Calculated properties

r2SCAN run on Pr3NS3 (space group Pnma, No. 62) finished: electron effective mass along b = 0.34 m_e, electron effective mass along the c axis = 0.79 m_e, conduction-band effective mass along a = 0.88 m_e
r2SCAN run on SmRu2Si2 (space group P21/m) finished: theoretical density = 8.11 g/cm^3, signed distance to the hull of all other phases (positive above) = 98 meV per atom, density of states at the Fermi level = 0.55 per eV per atom
r2SCAN run on AlGeO2(AsO4) (space group P1, No. 1) finished: net spin moment = 0.0 μB per atom
r2SCAN run on Ru5Al6 (space group Immm, No. 71) finished: width of the photon-energy range with hyperbolic dispersion = 0.00 eV, average interband dielectric loss factor ε″ over the 800–2500 nm band = 29
r²SCAN with spin–orbit coupling run on BaCaTe2 (space group R-3m, No. 166), electrons as charge carriers finished: max. power factor/τ (T = 300 K) = 10 ×10¹⁰ W/(m K² s), max. power factor/τ (T = 600 K) = 29 ×10¹⁰ W/(m K² s), max. power factor/τ (T = 900 K) = 52 ×10¹⁰ W/(m K² s)
r²SCAN+rVV10 with HSE06 band edges run on Cmm2 V2MoO8(010) on I4/mmm KrF2(101) finished: ΔEv (V2MoO8 relative to KrF2) = 1.20 eV, ΔEc (V2MoO8 relative to KrF2) = -1.49 eV
r2SCAN run on MnRhZn2 (space group Fm-3m) finished: L* = 80, a* (CIELAB colour) = 0.00, b* (CIELAB color) = -3, C* value in CIELAB color space = 3
MACE-MPA-0 (machine-learned potential) run on PtCu6Zn (space group P4/mmm) finished: lowest zone-center optical phonon frequency (negative if imaginary) = 88.56 cm⁻¹
r2SCAN run on MnRhPd6 (space group C2/m, No. 12) finished: enthalpy of formation = -0.1 eV/atom
r2SCAN run on CoRu3 (space group P-3m1, No. 164) (remark: the magnetic order is undecided) finished: maximum local magnetic moment = 1.94 Bohr magnetons, saturation magnetisation μ_0M_s = 0.38 T, magnitude of the spin polarization at the Fermi level = 16 %, min(E_non-FM) − EFM = 3 meV per magnetic atom
PBEsol run on DyCu2Si2 (space group I4/mmm), +2% uniaxial strain along [001], other dimensions held (remark: doubtful: the run may have ended in a false, metastable or unconverged electronic or spin state) finished: net spin moment = 0.9 μB per atom
r²SCAN with HSE06 band edges run on Ruddlesden-Popper Sr2HfO4 (space group I4/mmm), interstitial H, in the growth that favours it most (remark: The perfect crystal gains by a distortion that a defect or a carrier set off in another calculation, so it is probably unstable at 0 K, and these numbers are for the undistorted form) finished: formation energy at the VBM for charge state +1 = -1.87 eV, formation energy at the VBM for charge state -1 = 4.50 eV